We ran r2SCAN+rVV10 on cubic FeLaO3 (space group Pm-3m, no. 221) and found that its volume of the conventional unit cell (Z = 1) is 58.21 Å³. When cubic perovskite BiKO3 is calculated with r²SCAN, the cell volume V is 73.85 Å³ and the number of atoms in the cell is 5. We ran r²SCAN on MoNi2Ge3 (space group Pmc2_1, no. 26) and found that its volume of the conventional unit cell is 168.4 Å³ and its number of atoms in the cell is 12. When AlGdCaO4 (space group I4mm, no. 107) is calculated with r²SCAN, the unit cell volume (14 atoms) is 159.0 Å³. We ran EAM (force field) on Ti3W6Al2Ta (space group Imm2, no. 44) (remark: doubtful: it relaxed to a cell whose proportions differ from the given one's by over 8%) and found that its volume of the conventional unit cell is 404.4 Å³ and its number of atoms in the cell is 24. We ran r²SCAN on SnHgCo4Ti2 (space group R-3m, no. 166) and found that its volume of the conventional unit cell (hexagonal axes) is 336.0 Å³ and its number of atoms in the cell is 24. When MoHfB4 (space group Immm, no. 71) is calculated with r²SCAN, the volume of the conventional unit cell (Z = 2) is 111.1 Å³. When ScGd3O (space group Pm-3m, no. 221) is calculated with MACE-MPA-0 (machine-learned potential) (remark: not the ground state), the unit cell volume (Z = 1) is 119.0 Å³. When ordered KAlSe1.5S0.5 (space group P1, no. 1) is calculated with PET-MAD-S 1.6 (machine-learned potential), the unit cell volume (8 atoms) is 266.6 Å³. When Lu2Gd7O3N7 (space group R3m, no. 160) is calculated with r²SCAN, the unit cell volume (hexagonal axes, Z = 3) is 841.3 Å³. When NaLa2IrO6 (space group P21/c) is calculated with r²SCAN, the cell volume (20 atoms) is 267.6 Å³. When Zn4Mn3Mo (space group P4/mmm, no. 123) is calculated with GGA-PBEsol, the conventional cell volume is 106.0 Å³, the number of atoms in the cell is 8 and the volume per atom is 13.25 Å³. We ran r²SCAN on Pt2MoSi3 (space group Pmc2_1, no. 26) and found that its cell volume V (12 atoms) is 176.5 Å³ and its volume per atom is 14.71 Å³. When TaWMo2Se8 (space group Cm) is calculated with GFN1-xTB (tight binding), the unit cell volume (Z = 2) is 457.7 Å³. We ran r2SCAN+rVV10 on Sn3O5 (space group Immm, no. 71) and found that its unit-cell volume is 196.2 Å³ and its number of atoms in the cell is 16. When Al2NP (space group R3m, no. 160) is calculated with r²SCAN, the conventional cell volume (hexagonal axes, 12 atoms) is 179.7 Å³ and the volume per atom is 14.98 Å³. When Ni2Co3 (space group R-3m, no. 166) is calculated with r²SCAN, the unit cell volume (hexagonal axes, 15 atoms) is 159.8 Å³. We ran r²SCAN on Ru4Mn5Nb (space group Cmmm, no. 65) and found that its conventional cell volume (Z = 2) is 278.4 Å³ and its volume per atom is 13.92 Å³. When V3HfSe8 (space group P1, no. 1) is calculated with MACE-MPA-0 (machine-learned potential), the conventional cell volume (12 atoms) is 247.1 Å³. When Ag6Si2O7 (space group P2/c, no. 13) is calculated with r²SCAN, the unit cell volume (30 atoms) is 402.9 Å³ and the volume per atom is 13.43 Å³. We ran Stillinger-Weber (force field) on Cd4SeS3 (space group P-43m) and found that its cell volume V is 204.2 Å³ and its number of formula units Z is 1. We ran HSE on ZrLi2O3 (space group Cmmm, no. 65) and found that its unit cell volume (Z = 2) is 128.1 Å³. When Cd3HgSe4 (space group R-3m) is calculated with PET-OMat-S (machine-learned potential), the volume of the unit cell (hexagonal axes) is 574.9 Å³ and the number of formula units Z is 3. We ran r²SCAN on AlYbLaO4 (space group I4mm, no. 107) and found that its volume of the conventional unit cell (14 atoms) is 169.0 Å³. We ran PET-MAD-S 1.6+D3(BJ) (machine-learned potential) on LiNa2Sb (space group P6_3/mmc, no. 194) and found that its conventional cell volume (Z = 2) is 198.5 Å³. We ran r2SCAN+rVV10 on NbCuK2Se4 (space group Fddd, no. 70) and found that its cell volume V is 1816 Å³ and its number of atoms in the cell is 64. When Mo3S7I4 (space group R3, no. 146) is calculated with r²SCAN, the cell volume (hexagonal axes, Z = 3) is 1268 Å³ and the volume per atom is 30.19 Å³. When NaKSe (space group F-43m, no. 216) is calculated with MACE-MPA-0 (machine-learned potential), the cell volume (Z = 4) is 393.4 Å³. We ran SevenNet-l3i5 (machine-learned potential) on U2N3 (space group P-3m1, no. 164) and found that its unit-cell volume (5 atoms) is 68.10 Å³. When Al2FeNiS5 (space group Cm, no. 8) is calculated with r2SCAN+rVV10, the unit cell volume (Z = 16) is 2439 Å³. We ran r²SCAN on La5Ca (space group P-3m1, no. 164) and found that its cell volume V is 236.1 Å³ and its number of formula units Z is 1. We ran r²SCAN on Pb2TeSe (space group Cm, no. 8) and found that its cell volume V is 801.4 Å³ and its number of formula units Z is 6.